| crystal | symmetry | system | functional | photovoltaic efficiency η under lamplight [%] | Voc (lamp illumination) [V] | short-circuit current per unit incident power under lamp illumination [mA/W] | FF (lamp illumination) [%] |
|---|---|---|---|---|---|---|---|
| PbMg$_2$O$_4$ | No. 51 | light: lamp, lifetime: 1, gap: G0W0, bands: semilocal | a photovoltaic cell's simulation (drift-diffusion, with G0W0's gap and AMSET on r2SCAN's bands) | 7.3 | 1.14 | 85 | 76 |